Within r2SCAN-L, W-site Zr (Zr$_\text{W}$) in VTi$_{2}$WC$_{4}$ (R$\bar{3}$m, No. 166) (on 1 of 4 sublattice sites) is found to have a density of states within about 0.4 eV of the Fermi level of 0.383 states/eV per atom.